Crystal  Space group  Theory  Result
C$_{12}$H$_{8}$CuI$_{2}$N$_{2}$O$_{4}$  P2$_{1}$/c  r2SCAN+rVV10  mean Bader charge (N) -1.32 e; mean Bader charge (H) 0.11 e; mean Bader charge (Cu) 1.16 e; mean Bader charge (C) 0.46 e; mean Bader charge (O) -1.22 e; mean Bader charge (I) 0.00 e
MgSe  R3m  r2SCAN+rVV10  mean Bader charge (Mg) 1.65 e; mean Bader charge (Se) -1.65 e
Cu$_{2}$Ag$_{3}$Au$_{8}$  P2/m  r2SCAN meta-GGA  mean Bader charge (Cu) 0.35 e; mean Bader charge (Ag) 0.24 e; mean Bader charge (Au) -0.18 e
LiNb$_{3}$O$_{8}$  Cm  r2SCAN meta-GGA  mean Bader charge (Li) 0.91 e; mean Bader charge (Nb) 2.86 e; mean Bader charge (O) -1.19 e
Mg$_{3}$VBr$_{8}$  R$\bar{3}$m  r2SCAN+U+rVV10  mean Bader charge (Mg) 1.71 e; mean Bader charge (V) 1.35 e; mean Bader charge (Br) -0.81 e
Na$_{9}$AcSi$_{4}$S$_{12}$  C2  r2SCAN meta-GGA  mean Bader charge (Na) 0.87 e; mean Bader charge (Ac) 2.12 e; mean Bader charge (Si) 2.00 e; mean Bader charge (S) -1.49 e
Na$_{2}$ClF  P4/nmm  r2SCAN meta-GGA  mean Bader charge (Na) 0.89 e; mean Bader charge (Cl) -0.89 e; mean Bader charge (F) -0.89 e
KYb(C$_{2}$O$_{4}$)$_{2}$·4H$_{2}$O  C2/c  r2SCAN+rVV10  mean Bader charge (K) 0.89 e; mean Bader charge (Yb) 2.26 e; mean Bader charge (H) 0.62 e; mean Bader charge (C) 1.75 e; mean Bader charge (O) -1.26 e
CoInTaS$_{3}$  P2$_{1}$/m  r2SCAN meta-GGA  mean Bader charge (Co) 0.43 e; mean Bader charge (In) 0.70 e; mean Bader charge (Ta) 1.92 e; mean Bader charge (S) -1.02 e
CaMgPd6  P4/mmm  r2SCAN meta-GGA  mean Bader charge (Ca) 1.33 e; mean Bader charge (Mg) 1.62 e; mean Bader charge (Pd) -0.49 e
BaMg3Ag  P63/mmc  r2SCAN meta-GGA  mean Bader charge (Ba) 0.92 e; mean Bader charge (Mg) 0.48 e; mean Bader charge (Ag) -2.36 e
SrCu$_{5}$Al$_{7}$  Imm2  r2SCAN meta-GGA  mean Bader charge (Sr) 1.19 e; mean Bader charge (Cu) -1.10 e; mean Bader charge (Al) 0.63 e
ScPoBr  Pmmn  r2SCAN+rVV10  mean Bader charge (Sc) 1.72 e; mean Bader charge (Po) -1.02 e; mean Bader charge (Br) -0.70 e
Ag$_{3}$PS$_{4}$  Pmn2$_{1}$  r2SCAN meta-GGA  mean Bader charge (Ag) 0.46 e; mean Bader charge (P) 1.47 e; mean Bader charge (S) -0.72 e
Sr$_{2}$In$_{2}$O$_{5}$  C2/m  r2SCAN meta-GGA  mean Bader charge (Sr) 1.57 e; mean Bader charge (In) 1.88 e; mean Bader charge (O) -1.38 e
SrIn$_{3}$  P6$_{3}$/mmc  r2SCAN meta-GGA  mean Bader charge (Sr) 1.33 e; mean Bader charge (In) -0.44 e
Cd$_{2}$SnGeAs$_{4}$  I$\bar{4}$  r2SCAN+rVV10  mean Bader charge (Cd) 0.55 e; mean Bader charge (Sn) 0.83 e; mean Bader charge (Ge) 0.56 e; mean Bader charge (As) -0.62 e
CsCu$_{2}$TcI$_{8}$  C2/m  r2SCAN+U+rVV10  mean Bader charge (Cs) 0.85 e; mean Bader charge (Cu) 0.39 e; mean Bader charge (Tc) 0.98 e; mean Bader charge (I) -0.32 e
Bi2CuO6Sb  P21/c  r2SCAN meta-GGA  mean Bader charge (Bi) 1.96 e; mean Bader charge (Cu) 0.73 e; mean Bader charge (Sb) 2.99 e; mean Bader charge (O) -1.27 e
BaV$_{2}$P$_{2}$  I4/mmm  r2SCAN meta-GGA  mean Bader charge (Ba) 1.32 e; mean Bader charge (V) 0.98 e; mean Bader charge (P) -1.64 e
CaSnF$_{6}$  R$\bar{3}$  r2SCAN meta-GGA  mean Bader charge (Ca) 1.73 e; mean Bader charge (Sn) 2.87 e; mean Bader charge (F) -0.77 e
YAlB$_{4}$  Cmmm  r2SCAN meta-GGA  mean Bader charge (Y) 1.71 e; mean Bader charge (Al) 2.17 e; mean Bader charge (B) -0.97 e
CaMg$_{14}$Ti  Pm  r2SCAN meta-GGA  mean Bader charge (Ca) 1.13 e; mean Bader charge (Mg) 0.05 e; mean Bader charge (Ti) -1.76 e
LaZrCu$_{2}$  P4/mmm  r2SCAN meta-GGA  mean Bader charge (La) 1.05 e; mean Bader charge (Zr) 1.35 e; mean Bader charge (Cu) -1.20 e
Ba$_{5}$Ni  Cm  r2SCAN meta-GGA  mean Bader charge (Ba) 0.35 e; mean Bader charge (Ni) -1.77 e
CaAuZn$_{11}$  C2/m  r2SCAN meta-GGA  mean Bader charge (Ca) 1.37 e; mean Bader charge (Au) -1.05 e; mean Bader charge (Zn) -0.03 e
NiCo$_{3}$As$_{3}$S$_{5}$  R3  r2SCAN meta-GGA  mean Bader charge (Ni) 0.39 e; mean Bader charge (Co) 0.54 e; mean Bader charge (As) 0.21 e; mean Bader charge (S) -0.53 e
NaTl$_{2}$CuTe$_{2}$  Ibam  r2SCAN+rVV10  mean Bader charge (Na) 0.82 e; mean Bader charge (Tl) 0.37 e; mean Bader charge (Cu) 0.21 e; mean Bader charge (Te) -0.89 e
KNa2AsBr6  R3  r2SCAN+rVV10  mean Bader charge (K) 0.84 e; mean Bader charge (Na) 0.87 e; mean Bader charge (As) 1.09 e; mean Bader charge (Br) -0.61 e
C17H13F5N2O2  P-1  r2SCAN+rVV10  mean Bader charge (C) 0.41 e; mean Bader charge (H) 0.12 e; mean Bader charge (O) -1.25 e; mean Bader charge (N) -1.33 e; mean Bader charge (F) -0.67 e
SrEuCu$_{2}$Sn$_{4}$  Amm2  r2SCAN meta-GGA  mean Bader charge (Sr) 1.38 e; mean Bader charge (Eu) 1.33 e; mean Bader charge (Cu) -0.43 e; mean Bader charge (Sn) -0.46 e
Sc$_{2}$Ni$_{2}$Zn$_{3}$  C2/m  r2SCAN meta-GGA  mean Bader charge (Sc) 1.52 e; mean Bader charge (Ni) -0.83 e; mean Bader charge (Zn) -0.46 e